niobium oxide diiodide (NbOI2) [C2] / optB86b-vdW / enthalpy of formation -1.36 eV/atom